Task: estimate the r2SCAN meta-GGA result for Cu3SSe3V (No. 160).
Answer: net magnetic moment 0.00 μB per atom

Q: What does r2SCAN meta-GGA give for Al2CaGe2 (No. 164)?
A: The net magnetic moment is 0.00 μB per atom.

Task: estimate the vdW-DF2 result for CdN4NiSn2 (No. 82) (superlattice with a 1 + 1 repeat).
Answer: net magnetic moment 0.25 μB per atom

Task: estimate the r2SCAN meta-GGA result for MgBe2Te3 (Cmc21).
Answer: net magnetic moment 0.00 μB per atom

Q: What does r2SCAN meta-GGA give for V2FeCoIr2Al2 (P-4m2)?
A: The net magnetic moment is 0.05 μB per atom.

Task: estimate the LAK result for spinel CuRh2S4 (No. 227).
Answer: net magnetic moment 0.00 μB per atom

Q: What does r2SCAN meta-GGA give for Ru2SnU2 (No. 127)?
A: The net magnetic moment is 0.66 μB per atom.

Q: What does r2SCAN meta-GGA give for CoGa5Sc6 (No. 65)?
A: The net magnetic moment is 0.10 μB per atom.

Task: estimate the r2SCAN meta-GGA result for Pd3Te8 (No. 148).
Answer: net magnetic moment 0.00 μB per atom

Task: estimate the HSE06 hybrid DFT result for AlB2N3 (No. 44).
Answer: net magnetic moment 0.00 μB per atom

Task: estimate the r2SCAN meta-GGA result for ScPd (Pm-3m).
Answer: net magnetic moment 0.00 μB per atom

Q: What does r2SCAN+rVV10 give for Ti2SnO6 (C2/c)?
A: The net magnetic moment is 0.00 μB per atom.

Q: What does r2SCAN+U give for Ag2HNi3O12P3 (No. 46)?
A: The net magnetic moment is 0.00 μB per atom.

Task: estimate the r2SCAN meta-GGA result for Al2HfTi2O9 (R-3c).
Answer: net magnetic moment 0.00 μB per atom

Task: estimate the HSE06 hybrid DFT result for Li3Mg2OsO6 (Fddd).
Answer: net magnetic moment 0.00 μB per atom

Q: What does r2SCAN meta-GGA give for Ge4Sc5 (No. 12)?
A: The net magnetic moment is 0.11 μB per atom.

Q: What does r2SCAN+U+rVV10 give for Br7FeZr (No. 7)?
A: The net magnetic moment is 0.00 μB per atom.

Task: estimate the HSE06 hybrid DFT result for stibivanite (O5Sb2V) (No. 15) (spins antiparallel between neighbouring (001) planes).
Answer: net magnetic moment 0.00 μB per atom

Task: estimate the r2SCAN meta-GGA result for Fe3OPt (No. 221).
Answer: net magnetic moment 2.02 μB per atom

Q: What does r2SCAN meta-GGA give for Fe7Ni2Y3 (No. 166)?
A: The net magnetic moment is 1.33 μB per atom.

Q: What does r2SCAN meta-GGA give for PtAsO4 (I41md)?
A: The net magnetic moment is 0.00 μB per atom.

Task: estimate the r2SCAN meta-GGA result for CoGa3Ge2La3 (No. 189).
Answer: net magnetic moment 0.07 μB per atom

Task: estimate the r2SCAN meta-GGA result for AuPd8V2 (No. 12).
Answer: net magnetic moment 0.00 μB per atom

Task: estimate the r2SCAN meta-GGA result for As16Be8RhSi4Sn3 (No. 82).
Answer: net magnetic moment 0.00 μB per atom

Q: What does r2SCAN meta-GGA give for FeNi8S8 (No. 225)?
A: The net magnetic moment is 0.00 μB per atom.

Q: What does r2SCAN+U give for NpO6PuSr2 (No. 14)?
A: The net magnetic moment is 0.70 μB per atom.

Task: estimate the r2SCAN meta-GGA result for Ti5Sn3 (P63/mcm).
Answer: net magnetic moment 0.00 μB per atom

Q: What does r2SCAN meta-GGA give for MnMoPt14 (No. 123)?
A: The net magnetic moment is 0.00 μB per atom.

Task: estimate the r2SCAN meta-GGA result for Ti3Co4As4 (Pm).
Answer: net magnetic moment 0.00 μB per atom

Task: estimate the r2SCAN+U result for tetragonal Ba2CoO7Si2.
Answer: net magnetic moment 0.00 μB per atom

Q: What does r2SCAN+rVV10 give for Co2HgS4 (No. 227)?
A: The net magnetic moment is 0.00 μB per atom.

Q: What does r2SCAN+U give for Co2F9LiRb3 (No. 2)?
A: The net magnetic moment is 0.00 μB per atom.